First-principles data

trigonal Rh$_{3}$ZrMg$_{2}$ (P$\bar{3}$m1, No. 164) | r2SCAN | E$_{hull}$ 0.0 meV/atom | crystal binding energy relative to isolated atoms 5.00 eV atom⁻¹ | N(E$_{F}$) 0.30 per eV per atom | unrenormalized Sommerfeld coefficient γ$_{0}$ 4.26 mJ/(mol K²) | mass density 7.90 g/cc